DFT results

1. CsAg2ScP2O8 (#164): HSE12 conventional cell volume (Z = 1) 194.2 Å³
2. LaYAgCu (#99): r²SCAN cell volume 96.03 Å³, number of atoms in the cell 4
3. Lu2W3O12 (lutetium tungstate) (#60): r²SCAN unit cell volume (Z = 4) 1374 Å³
4. AgLaRu2Ge2 (P4mm): r²SCAN cell volume (6 atoms) 116.6 Å³, volume per atom 19.44 Å³
5. WSSe (#160): PBE+D3(BJ) unit cell volume (hexagonal axes, Z = 3) 166.2 Å³
6. Sm2Mn2Fe15 (R-3m): GGA-PBE unit cell volume (hexagonal axes) 747.8 Å³, number of atoms in the cell 57, volume per atom 13.12 Å³
7. Cd4SnTe5 (I4/mmm): MACE-MPA-0 (machine-learned potential) unit cell volume 592.8 Å³, number of formula units Z 2
8. ZrNb2MoB4 (R-3m): PET-OMAD-S (machine-learned potential) unit cell volume (hexagonal axes, Z = 3) 293.6 Å³, volume per atom 12.23 Å³
9. Cu3Al (Pmm2): MACE-MPA-0 (machine-learned potential) conventional cell volume (4 atoms) 50.29 Å³
10. zincite (zinc oxide): r²SCAN cell volume V 47.50 Å³, number of formula units Z 2
11. InGaMgO4 (#74): r²SCAN unit cell volume (28 atoms) 324.0 Å³, volume per atom 11.57 Å³
12. Pt7Au (#225): GGA-PBEsol unit cell volume 488.1 Å³, number of atoms in the cell 32
13. Zr6CO2N3 (#12): r²SCAN unit cell volume (24 atoms) 294.7 Å³, volume per atom 12.28 Å³
14. Y8C2BiP3 (#38): r2SCAN+SOC cell volume (Z = 2) 654.7 Å³, volume per atom 23.38 Å³
15. LaBi2Te (Cmcm): r2SCAN+rVV10 volume of the unit cell 537.4 Å³, number of atoms in the cell 16
16. Na2LiAlF6 (Fm-3m): GGA-PBE unit-cell volume 445.1 Å³, number of atoms in the cell 40
17. Ti2GaSnGe2 (#1): MACE-MPA-0 (machine-learned potential) unit-cell volume 205.7 Å³, number of atoms in the cell 12
18. GeSn4S2Te3 (#107): WC unit cell volume 560.4 Å³, number of formula units Z 2
19. Ta2WTe6 (#12): r2SCAN+rVV10 cell volume V (Z = 2) 484.4 Å³
20. hexagonal Na3Bi (P63/mmc): LDA unit-cell volume (Z = 2) 231.5 Å³
21. LiCdBS3 (P1): r²SCAN unit cell volume (6 atoms) 121.1 Å³
22. Cs2NaYbF6 (Fm-3m): r²SCAN unit cell volume 713.6 Å³, number of atoms in the cell 40
23. Sr2ZrRuO6 (#87): GGA-PBEsol unit cell volume (Z = 2) 255.3 Å³
24. ReO3-type tungsten trioxide: GGA-PBEsol conventional cell volume 55.23 Å³, number of formula units Z 1, volume per atom 13.81 Å³